According to HSE06, BaMgAsO4F (C2/c) has an electron band mass of 0.45 mₑ.
At the r²SCAN level, RaPtCm2O5 (P4/mbm) shows a hull distance of 0.0 meV atom⁻¹, a cohesive energy of the solid of 5.96 eV atom⁻¹, a density ρ of 12.1 g/cc, a net magnetisation of 0.00 μB per formula unit and a spin-orbit-corrected formation energy per atom of -2.732 eV atom⁻¹.
According to r²SCAN, La2ThS5 (Pnma) (at 600 K) has a κ_L along a in a single 100 nm grain of 0.94 W/m-K, a κ_L ∥ b (within one 100 nm grain) of 1.2 W/m-K and a phonon thermal conductivity in the c direction inside one 100 nm grain of 1.1 W/m-K.
According to r²SCAN+U, Bi2ZnCrO6 (P1) has an effective mass m_n* for electrons 10° away from [10−1] of 1.6 mₑ, an effective mass m_n* for electrons 19° away from [1−10] of 3.3 mₑ and an effective mass m_n* for electrons 11° away from [111] of 6.7 mₑ.
According to r²SCAN, AgIrTeO6 (P-31c) has a √⟨u²⟩ per Cartesian component for Ag at 298 K of 0.099 angstrom, a √⟨u²⟩ per Cartesian component for Ir at 298 K of 0.077 angstrom, a √⟨u²⟩ per Cartesian component for Te at 298 K of 0.081 angstrom and a √⟨u²⟩ per Cartesian component for O at 298 K of 0.097 angstrom.
According to r²SCAN, CaAgIn (P-62m) has a density of electronic states at ε_F of 0.53 per eV per atom.
According to r²SCAN+rVV10, the CsCl-type SmRh(111)/rhombohedral boron(10-11) interface has a shortest nearest-neighbour distance across the interface of 2.21 angstrom and a potential step due to the interface dipole of -0.66 eV.
According to r²SCAN with HSE06 band edges, the O_i defect in lanthanum zirconium oxide (Fd-3m) (at the allowed chemical potentials that minimize its formation energy) has a defect formation energy E^f for a mid-gap Fermi level of -0.72 eV.